DFT results

[r²SCAN] hexagonal Co₆LaY₂ (P6/mmm, no. 191): logarithmic volume derivative of the magnetic moment = 0.88, hydrostatic bulk modulus = 96.4 GPa